First-principles data

MgSb$_4$Zn$_3$ (space group P2$_1$) (temperature: 900, bands: hse06, carriers: holes, doping: 19) was studied in AMSET without the carriers' screening of phonons (r2SCAN's bands fitted to HSE06's, with spin-orbit coupling), where its hole mobility at 900 K (AMSET) equals 91 cm²/Vs, its second-best-axis μ$_p$ at 900 K computed with AMSET equals 82 cm²/Vs, its Fröhlich scattering rate for holes in the pristine material at 900 K equals 50.0 per ps, its hole drift mobility μ computed using AMSET at a carrier density of 10¹⁹ cm⁻³ and 900 K equals 82 cm²/Vs, its electrical conductivity σ computed with AMSET for 10¹⁹ cm⁻³ hole doping at 900 K equals 133 S/cm and its Seebeck coefficient calculated with AMSET at 900 K and a hole concentration of 10¹⁹ cm⁻³ equals 344 μV K⁻¹.